{"formula": "Hf-Pt-Au compound Hf2PtAu", "sg": "P2_1/m", "xc": "DFT (r2SCAN)", "energy above the ground-state hull [meV atom⁻¹]": 25, "cohesive energy per atom [eV/atom]": 6.33, "total DOS at the Fermi energy [per eV per atom]": 0.60, "band value of the electronic specific heat coefficient [mJ/(mol K²)]": 5.64, "ρ [g/cm3]": 16.11, "energy of formation including the spin-orbit interaction [eV/atom]": -0.907}